First-principles data

| Compound | Space group | Functional | Volume of the unit cell (Z = 1) [Å³] |
|---|---|---|---|
| Hf4PtZn | P4/mmm | PBEsol | 113.5 |
| cubic YPb3 | Pm-3m | PET-OMat-S (machine-learned potential) | 117.6 |